First-principles data

formula; space group; method; result
ZnSnO2; P3m1; MACE-MPA-0+D3(BJ) (machine-learned potential); "unit cell volume (Z = 3) 179.2 Å³; volume per atom 14.94 Å³"
Mg3CdTe4; P-4m2; r2SCAN+rVV10; "unit cell volume 269.4 Å³; number of formula units Z 1"
InB5P3Sb3; P3m1; DFT-r2SCAN; "unit cell volume 206.0 Å³; number of formula units Z 1; volume per atom 17.17 Å³"
ZrAtBr2; Ama2; r2SCAN+rVV10; "unit cell volume 550.9 Å³; number of atoms in the cell 16"
Ta2Br; C2/m; DFT-r2SCAN; unit cell volume (6 atoms) 116.3 Å³
Bi2PbSrCs2; P-4m2; LAK; "unit cell volume 301.6 Å³; number of formula units Z 1"
Pd5CoTiSc; P4/mmm; DFT-r2SCAN; unit cell volume (Z = 1) 118.2 Å³
Pt2Ni3Ge2Si3; P3m1; SevenNet-0 (machine-learned potential); unit cell volume (Z = 1) 153.2 Å³